{"formula": "GdCuAl", "sg": "P-62m", "xc": "r2SCAN", "interband part of Im ε(ω) at a photon energy of 3 eV": 11, "interband part of Im ε(ω) at a photon energy of 5 eV": 8.1}
{"formula": "triclinic gold ruthenium fluoride (AuRuF7)", "sg": "P-1", "xc": "r²SCAN+rVV10", "net magnetic moment μ [μB per atom]": 0.0}
{"formula": "Mo2Ru7Co3", "sg": "Pm", "xc": "r2SCAN", "formation enthalpy [eV per atom]": 0.1}
{"formula": "monoclinic Lu-Hf-Pd compound Lu3HfPd4", "sg": "Cm", "case": "-0.8% [001] uniaxial strain", "xc": "PET-OMat-S (machine-learned potential)", "lowest optical phonon frequency at Γ (imaginary shown as negative) [cm^-1]": 47.80}